DFT results

Within DFT (r2SCAN), the (110) L12 AlFe3 surface (top layer half a plane of Fe, then FeAl) is found to have an average surface stress (fxx + fyy)/2 (positive in tension) of 2.1 N/m.
Within r²SCAN with HSE06's shift, non-crystalline SiO2–Al2O3–BaO (57.1 mol% SiO2, 14.3 mol% Al2O3, 28.6 mol% BaO) (remark: a learned potential made the glass) is found to have a calculated Tauc-plot optical bandgap of 6.068 eV and an index of refraction at 633 nm of 1.601.
A neutral Al interstitial in Zn3Al2Sn3N8 [P-4] (32-atom cell) was studied in DFT (PBEsol), where its calculated largest gap near EF equals 0.299 eV and its calculated E_gap (HOMO-LUMO) equals 0.000 eV.
trigonal Si3N4(10-10) deposited on cubic Li2AgSb(110) was studied in r²SCAN+rVV10 with HSE06 band edges, where its valence-band edge of Si3N4 above that of Li2AgSb equals -2.85 eV and its conduction-band edge of Si3N4 above that of Li2AgSb equals 2.63 eV.
rhombohedral Te3Ti2 [R-3] was studied in DFT (r2SCAN), where its lattice parameter a equals 6.796 angstrom, its lattice parameter c equals 19.01 angstrom, its density equals 6.271 g cm⁻³, its average nearest-neighbour interatomic distance equals 2.779 angstrom, its shortest center-to-vertex distance in the Ti coordination polyhedron equals 2.778 angstrom and its longest Ti bond length in the first coordination shell equals 3.038 angstrom.
tetragonal AlAu4Ba2Ge3 [P-4m2] was studied in DFT (r2SCAN), where its resistivity–mean free path product along the worst axis equals 24.6 ×10⁻¹⁶ Ω m².
trigonal Co3Fe2Ga [P-3m1] was studied in DFT (r2SCAN), where its average volume per atom equals 11.4 Å3/atom.
Within DFT (r2SCAN), rhombohedral NRuV2 [R3m] is found to have an average Bader volume of V of 8.9 Å^3, an average Bader volume of Ru of 17.5 Å^3 and an average Bader volume of N of 9.2 Å^3.
Within hybrid DFT (HSE06), SrMnPdAs2 [I-4m2] is found to have a calculated VBM–CBM gap of 0.00 eV.
rhombohedral GaInMg3O6 [R3m] (600 K) was studied in DFT (r2SCAN), where its frequency below which phonons contribute 50% of κL equals 91 cm⁻¹ and its frequency below which phonons contribute 90% of κL equals 287 cm⁻¹.
Within DFT (r2SCAN), tetragonal RbSn [I41/acd] is found to have a per-atom electron population of the occupied Rb(4p) states of 6.0, a barycentre of the filled part of the Rb 4p band referenced to the valence band edge Ev of -12.47 eV, a per-atom electron population of the occupied Sn(5s) states of 1.6, a barycentre of the filled part of the Sn 5s band referenced to the valence band edge Ev of -6.17 eV, a per-atom electron population of the occupied Sn(5p) states of 3.0 and a barycentre of the filled part of the Sn 5p band referenced to the valence band edge Ev of -1.32 eV.
Within DFT (r2SCAN), monoclinic C2PSe3Y6 [C2/m] is found to have a bulk modulus K of 96 GPa.
the (010) orthorhombic CoCu2Sc3 surface [Cmmm] (thickness t = 6.7 Å) was studied in HSE12s (remark: doubtful), where its maximum local spin moment equals 1.775 μ_B.
rhombohedral LaAlO3(01-12) deposited on M'-type GdTaO4(001) was studied in r²SCAN+rVV10, where its minimum atom–atom distance between film and substrate equals 2.15 angstrom.
MnAl5 [I4/mcm] was studied in DFT (r2SCAN), where its per-atom electron population of the occupied Mn(3d) states equals 6.0, its Mn 3d-band center vs. EF (occupied states) equals -2.05 eV, its per-atom electron population of the occupied Al(3p) states equals 2.1 and its Al 3p-band center vs. EF (occupied states) equals -3.68 eV.
monoclinic AlAu6Zn2 [C2/m] was studied in DFT (r2SCAN), where its perceptual lightness L* equals 86, its a* coordinate in CIELAB color space equals 0.00, its yellowness (b*) equals 5 and its chroma in the CIE L*a*b* colour space equals 5.
Within r²SCAN+rVV10 with HSE06 band edges, cubic PbSe(100) deposited on tetragonal Ba2HfS4(001) is found to have a valence-band edge of PbSe above that of Ba2HfS4 of 1.23 eV and a conduction-band edge of PbSe above that of Ba2HfS4 of -0.0815 eV.
Within hybrid DFT (HSE06), monoclinic MoO4Zn [C2/c] is found to have a formation energy from the elements of -1.75 eV per atom. When MoO4Zn (P-1) is measured, the formation enthalpy is -1139.7 kJ/mol.
Within DFT (r2SCAN), LiVO3 [R3c] is found to have a density of 3.73 g cm⁻³, an energy above the convex hull of competing phases of 22 meV per atom and an E_coh of 5.45 eV per atom. When LiVO3 (monoclinic, C2/c) is measured, the density is 3.0005 g/cm³.
tetragonal AuMoTa2 [P4/mmm] was studied in DFT (r2SCAN), where its formation energy from the elements equals -0.11 eV per atom.
Within r²SCAN+rVV10 shifted to the HSE06 gap, monoclinic Hg2PbRb2Te4 [C2/m] is found to have a refractive index in the long-wavelength limit of 2.93, a high-frequency dielectric constant of 8.58, an index of refraction at 589 nm of 3.49, a static electronic birefringence of 0.216, a birefringence value (Δn) at λ = 589 nm of 0.514 and an absorption threshold for vertical transitions at α = 1 μm⁻¹ of 1.52 eV.
Within DFT (PBEsol), Mn3Sn [P63/mmc] (at 2 GPa) is found to have a magnetization M of 1.24 Bohr magnetons per atom.
Within DFT (r2SCAN), orthorhombic IrTi6Zn5 [Cmmm] is found to have an imaginary part of the dielectric constant due to interband transitions at 0.5 eV of 39, an imaginary part of the dielectric constant due to interband transitions at 0.75 eV of 42, an imaginary part of the dielectric constant due to interband transitions at 1 eV of 38, an imaginary part of the dielectric constant due to interband transitions at 1.25 eV of 34, an imaginary part of the dielectric constant due to interband transitions at 1.5 eV of 35 and an imaginary part of the dielectric constant due to interband transitions at 2 eV of 23.
monoclinic B2F8Zn [C2/c] was studied in r²SCAN+rVV10, where its high-frequency edge of the phonon DOS equals 1334 cm⁻¹, its highest zone-center longitudinal optical phonon frequency equals 1334 cm⁻¹, its centroid of the phonon DOS equals 447 cm⁻¹, its Debye temperature from the mean lattice vibrational frequency equals 857 K, its largest gap in the vibrational density of states (VDOS) equals 162 cm⁻¹ and its ZPVE equals 83.0 meV per atom.